crystal	space group	theory	volumetric mass density [g/cm³]	E_compound − E_competing phases [meV atom⁻¹]	DOS at the Fermi level [per eV per atom]
TmTaOs2	P4/mmm	DFT (r2SCAN)	17.52	-56	0.16